First-principles data

Q: What does r2SCAN give for Ba1 O12 Pd3 Rh4 in Im-3?
A: The energy above hull (E_hull) is 60 meV atom⁻¹, the cohesive energy per atom is 4.53 eV/atom, the DOS(E_F) is 0.50 per eV per atom, the bare linear specific-heat coefficient γ_b is 23.6 mJ/(mol K²) and the mass density is 8.02 g/cm³.

Task: estimate the r2SCAN+rVV10 result for HgZnTe2 in I-42d.
Answer: phonon entropy S_ph(50 K) 43.2 J/(mol K), phonon entropy S_ph(100 K) 89.2 J/(mol K), phonon entropy S_ph(200 K) 150.4 J/(mol K), phonon entropy S_ph(298 K) 188.8 J/(mol K), phonon entropy S_ph(600 K) 257.2 J/(mol K) and phonon entropy S_ph(1000 K) 308.0 J/(mol K)

Q: What does r2SCAN+rVV10 give for amorphous Hf58Sr31Ta11 oxide (remark: a learned potential made the glass)?
A: The vibrational contribution to the entropy at 300 K is 2.68 k_B per atom and the phonon zero-point energy is 63.0 meV atom⁻¹.

Q: What does PBEsol+DMFT give for Fe8 Nb3 Zn1 in P3m1 (remark: not the ground state)?
A: The Sommerfeld constant is 81.95 mJ/(mol K²).